formula & space group & method & result \\
\hline
ScZrFeSiGe & Cm, No. 8 & DFT-HSE06 & unit cell volume 324.9 Å³; number of atoms in the cell 20 \\
InGaScAs$_3$ & P3m1, No. 156 & SevenNet-0 (machine-learned potential) & unit cell volume 164.2 Å³; number of atoms in the cell 6 \\
Mg$_3$ScN$_3$ & I4$_1$32, No. 214 & DFT-r2SCAN & unit cell volume 710.6 Å³; number of formula units Z 8 \\
GaAl2N3 & P63mc & DFT-PBEsol & cell volume V 129.3 Å³; number of formula units Z 2 \\
RhOF & Pna2$_1$, No. 33 & DFT-r2SCAN & unit-cell volume 132.8 Å³; number of formula units Z 4 \\
CaSnO$_3$ & R-3, No. 148 & DFT-r2SCAN & cell volume V (hexagonal axes) 404.1 Å³; number of formula units Z 6 \\
La$_2$MgCu$_4$Al$_3$ & P-4m2, No. 115 & DFT-r2SCAN & unit-cell volume (Z = 1) 192.7 Å³ \\
U$_2$SnS$_6$ & C2/m, No. 12 & r2SCAN+rVV10 & conventional cell volume (Z = 2) 524.2 Å³ \\
(C$_2$H$_8$N)$_2$(Br$_2$)Br$_2$ & Pbam, No. 55 & revPBE+D3 & unit cell volume 683.8 Å³; number of formula units Z 2 \\
YMoN$_3$ & C2/c, No. 15 & DFT-r2SCAN & unit cell volume 595.2 Å³; number of formula units Z 8 \\
In2AlP2As & P3m1 & GFN1-xTB (tight binding) & unit-cell volume 147.2 Å³; number of atoms in the cell 6 \\
CuMnP$_2$Se$_6$ & C2, No. 5 & r2SCAN+rVV10 & unit cell volume (Z = 2) 451.8 Å³ \\
SbSeI & P3m1 & r2SCAN+rVV10 & conventional cell volume (3 atoms) 98.40 Å³ \\
Sc$_4$TaP$_4$N & Immm, No. 71 & DFT-r2SCAN & volume of the unit cell (Z = 2) 332.6 Å³ \\
BaSrZr$_2$O$_6$ & Pmm2, No. 25 & DFT-PBEsol & conventional cell volume 144.0 Å³; number of formula units Z 1 \\
Li$_4$Rh & I4/m, No. 87 & DFT-PBEsol & volume of the conventional unit cell 149.8 Å³; number of formula units Z 2 \\
Sc$_4$BiTe$_2$S & Pmmm, No. 47 & PET-OMat-S (machine-learned potential) & cell volume V (8 atoms) 193.1 Å³ \\
Cs$_2$CuMnI$_3$Cl$_3$ & Fmm2, No. 42 & DFT-PBEsol & volume of the conventional unit cell (Z = 4) 1270 Å³; volume per atom 31.74 Å³ \\
Sc3InO & Pm-3m & DFT-r2SCAN & unit-cell volume (Z = 1) 87.72 Å³ \\
Ni$_2$Sn & Fd-3m, No. 227 & DFT-r2SCAN & unit cell volume (Z = 8) 328.8 Å³ \\
fcc Y & Fm-3m & DFT-r2SCAN & conventional cell volume (4 atoms) 132.6 Å³; volume per atom 33.16 Å³ \\
SrAgBi & P6$_3$/mmc, No. 194 & DFT-r2SCAN & conventional cell volume (Z = 2) 181.6 Å³ \\
NaYO$_2$ & R-3m, No. 166 & DFT-PBE & unit-cell volume (hexagonal axes, 12 atoms) 169.8 Å³; volume per atom 14.15 Å³ \\
ordered Cs$_{0.75}$Rb$_{0.25}$I & Cmmm, No. 65 & DFT-PBEsol & conventional cell volume (16 atoms) 862.9 Å³ \\